Computed values

| Formula | Symmetry | Theory | Remark | Heat of formation [eV atom⁻¹] |
|---|---|---|---|---|
| MoScO4F | C2/m, #12 | HSE06 | - | -2.84 |
| Ir2RuZr3 | Cmmm, #65 | r2SCAN | - | -0.81 |
| ZnTi2Ge | I4/mmm, #139 | mBEEF | - | -0.44 |
| Ba3MgCdAs2Se2 | R3m | r2SCAN+rVV10 | - | -1.60 |
| Sn4Ag3Ca2 | Fmmm, #69 | r2SCAN | - | -0.25 |
| Ag4ScMg3 | P4/mmm, #123 | SOGGA | - | -0.23 |
| CI3F | Pnma, #62 | mBEEF | doubtful: it includes the strain energy of another functional's geometry | -0.22 |
| Cu2GeS2Se | Imm2, #44 | r2SCAN+D3(BJ) | doubtful: it includes the strain energy of another functional's geometry | -0.41 |
| GaB2N2P | I-4m2 | optB88-vdW | doubtful: it includes the strain energy of another functional's geometry | -0.52 |
| WFeB4 | Immm, #71 | PBEsol | - | -0.11 |
| Li2Fe3P4O14 | P21/c, #14 | r2SCAN+U | - | -2.34 |
| BiAg6O8 | Fm-3m, #225 | r2SCAN+rVV10 | - | -0.33 |